Calculated properties

Sc5MgOs4 [P4/m, #83] by Meep, on r²SCAN → wire grid's extinction ratio at 365 nm 41.1 dB, wire grid's transmittance at 365 nm 63 %